Computed values

* cubic Ga₄Mn (Im3̄m): revPBE+D3 (remark: in its own antiferromagnetic order) net magnetic moment 0.00 μB/formula unit
* monoclinic GeRb₂Se₄Zn (P2₁): r2SCAN+rVV10 net magnetic moment 0.00 μB/formula unit
* trigonal Cr₂KO₈Sc (P3̄): r2SCAN net magnetic moment 0.00 μB/formula unit
* orthorhombic Eu₂P₄Pd₇ (Pmn2₁): PBE+U net magnetic moment 0.00 μB/formula unit
* CaAlTaO5 (C2/c): r2SCANh net magnetic moment 0.00 μB/formula unit
* hexagonal Ga₂Ge₄Mn₆Sc (P6/mmm): r2SCAN (remark: the magnetic order is undecided) net magnetic moment 13.79 μB/formula unit
* tetragonal FeNiO₂ (P4/mmm): r2SCAN+rVV10 (remark: another spin order may be lower) net magnetic moment 6.0 μB/formula unit
* hexagonal C₁₈Ga₁₇Nb₃₆Pd (P6̄m2): r2SCAN net magnetic moment 0.00 μB/formula unit